{"compound": "trigonal Sn₅Pb₄Si₃", "space_group": "P3m1", "method": "DFT-LDA", "unit cell volume [Å³]": 385.6, "number of formula units Z": 1}
{"compound": "VAl", "space_group": "P21/m", "method": "PET-OMAD-S (machine-learned potential)", "unit cell volume (4 atoms) [Å³]": 55.46}